DFT results

| formula | symmetry | functional | formation energy [eV per atom] |
|---|---|---|---|
| KAlTiO4 | Pna21 | r2SCAN | -3.04 |
| Li2Ce4N4S3 | R3m | r2SCAN+rVV10 | -1.86 |
| tetragonal MnRbF$_{4}$ | No. 127 | r2SCAN+U | -2.94 |
| tetragonal Al$_{2}$CdGeN$_{4}$ | No. 121 | r2SCAN | -0.81 |